* niobium monosulfide in Cmcm, No. 63: optB86b-vdW density of states within about 0.4 eV of the Fermi level 0.636 states/eV per atom
* Ba2SrSeO6 in Fm-3m, No. 225, point defect Vac_O: r2SCAN with HSE06 band edges (remark: further charges may be stable) zero phonon line (hole capture at charge 0) 2.31 eV, mean phonon energy (hole capture at charge 0) 54 meV
* MgZnGe in P4/nmm, No. 129: DFT-r2SCAN mean Bader charge (Mg) 1.59 e, mean Bader charge (Zn) 0.06 e, mean Bader charge (Ge) -1.64 e
* Ni2MnTi3(PO4)6 in R3, No. 146, calculated at 300 K: r2SCAN+U lattice thermal conductivity within one 100 nm grain (a) 1.9 W/(m K), lattice thermal conductivity within one 100 nm grain (b) 1.9 W/(m K), lattice thermal conductivity within one 100 nm grain (c) 1.6 W/(m K)
* Ti2WIn in P4/mmm, No. 123: DFT-r2SCAN bulk modulus 145 GPa
* non-crystalline Al0.74Si0.18Ba0.08O0.874N0.45: r2SCAN+rVV10 (remark: a learned potential made the glass; this method failed its lab check; its conductivities tend to be low) Allen-Feldman thermal conductivity at 300 K 1.13 W/(m K), thermal diffusivity at 300 K 0.523 mm²/s
* ordered In0.875Al0.125Sb in Amm2, No. 38, -1% strain applied along the [010] axis: DFT-HSE06 calculated band gap 0.5 eV
* HfZr4Co5 in P4/mmm: DFT-r2SCAN states at Fermi level with spin-orbit coupling 0.50 per eV per atom, cohesive energy with spin-orbit coupling 5.49 eV/atom
* FeCoIr2 in I4/mmm: DFT-r2SCAN states at Fermi level with spin-orbit coupling 0.92 per eV per atom, cohesive energy with spin-orbit coupling 5.55 eV/atom
* VMo2Cr in Fm-3m, No. 225: DFT-r2SCAN nearest neighbours (Mo–Cr) 2.62 Å, nearest neighbours (V–Mo) 2.62 Å
* Cs2Rb2ZnP2 in R-3m, No. 166: r2SCAN+SOC valence spin splitting 0.00 meV, valence spin splitting coefficient α 0.00 eV Å, conduction spin splitting 0.00 meV, conduction spin splitting coefficient α 0.00 eV Å
* Ti2CO in Fd-3m, No. 227: DFT-r2SCAN bulk modulus 241 GPa